Simulation summary

MnV3S8 (manganese vanadium sulfide) in P6_3mc, #186 (at 600 K) was studied in r²SCAN, where its lattice contribution to the thermal conductivity along a within one grain of size 100 nm equals 1.6 W m⁻¹ K⁻¹, its b-axis lattice thermal conductivity of a single 100 nm grain equals 1.6 W m⁻¹ K⁻¹ and its lattice thermal conductivity along the c axis within a single 100 nm grain equals 1.4 W m⁻¹ K⁻¹. Within r²SCAN+rVV10, NaAcS2 (sodium actinium sulfide) in I4_1/amd, #141 (at 300 K) is found to have a lattice contribution to the thermal conductivity along a within one grain of size 100 nm of 1.6 W m⁻¹ K⁻¹, a b-axis lattice thermal conductivity of a single 100 nm grain of 1.6 W m⁻¹ K⁻¹ and a lattice thermal conductivity along the c axis within a single 100 nm grain of 0.76 W m⁻¹ K⁻¹. YCu2O4 (yttrium copper oxide) in C2/c, #15 (at 600 K) was studied in r²SCAN, where its lattice contribution to the thermal conductivity along a within one grain of size 100 nm equals 5.9 W m⁻¹ K⁻¹, its b-axis lattice thermal conductivity of a single 100 nm grain equals 6.6 W m⁻¹ K⁻¹ and its lattice thermal conductivity along the c axis within a single 100 nm grain equals 5.9 W m⁻¹ K⁻¹. ZnFeP2O7 in P-1 (at 600 K) was studied in r²SCAN+U, where its lattice contribution to the thermal conductivity along a within one grain of size 100 nm equals 1.4 W m⁻¹ K⁻¹, its b-axis lattice thermal conductivity of a single 100 nm grain equals 1.8 W m⁻¹ K⁻¹ and its lattice thermal conductivity along the c axis within a single 100 nm grain equals 1.5 W m⁻¹ K⁻¹. BaGa2As2 (barium gallium arsenide) in P2_1/c, #14 (at 600 K) was studied in r²SCAN+rVV10, where its lattice contribution to the thermal conductivity along a within one grain of size 100 nm equals 0.91 W m⁻¹ K⁻¹, its b-axis lattice thermal conductivity of a single 100 nm grain equals 1.0 W m⁻¹ K⁻¹ and its lattice thermal conductivity along the c axis within a single 100 nm grain equals 1.2 W m⁻¹ K⁻¹. Within r²SCAN, AlNbO4 (aluminum niobium oxide) in Pbcn, #60 (at 300 K) is found to have a lattice contribution to the thermal conductivity along a within one grain of size 100 nm of 5.9 W m⁻¹ K⁻¹, a b-axis lattice thermal conductivity of a single 100 nm grain of 3.1 W m⁻¹ K⁻¹ and a lattice thermal conductivity along the c axis within a single 100 nm grain of 6.0 W m⁻¹ K⁻¹. KNiIO6 in P312, #149 (at 600 K) was studied in r²SCAN, where its lattice contribution to the thermal conductivity along a within one grain of size 100 nm equals 5.0 W m⁻¹ K⁻¹, its b-axis lattice thermal conductivity of a single 100 nm grain equals 5.0 W m⁻¹ K⁻¹ and its lattice thermal conductivity along the c axis within a single 100 nm grain equals 0.67 W m⁻¹ K⁻¹. BaGd2PdO5 in P4/mbm (at 300 K) was studied in r²SCAN, where its lattice contribution to the thermal conductivity along a within one grain of size 100 nm equals 2.4 W m⁻¹ K⁻¹, its b-axis lattice thermal conductivity of a single 100 nm grain equals 2.4 W m⁻¹ K⁻¹ and its lattice thermal conductivity along the c axis within a single 100 nm grain equals 2.9 W m⁻¹ K⁻¹.